Computed values

Within r2SCAN meta-GGA, La4AlSi3 (space group Pmm2) is found to have a calculated E_g of 0.00 eV.
Within DD-r²SCANH, YGa3N4 (space group #25) is found to have a calculated E_g of 2.90 eV.